We ran revPBE on Cu [Fm-3m] and found that its cell volume is 49.00 Å³ and its number of atoms in the cell is 4.
We ran MACE-MPA-0 (machine-learned potential) on SnSc₂BaO₆ [P4/mmm] and found that its volume of the unit cell is 141.5 Å³, its number of atoms in the cell is 10 and its volume per atom is 14.15 Å³.
We ran MACE-MPA-0 (machine-learned potential) on ZnReTaMg [F4̄3m] and found that its conventional cell volume (16 atoms) is 253.1 Å³ and its volume per atom is 15.82 Å³.
We ran MACE-MPA-0 (machine-learned potential) on delta-AlLiO₂ and found that its volume of the conventional unit cell is 129.4 Å³, its number of atoms in the cell is 16 and its volume per atom is 8.088 Å³.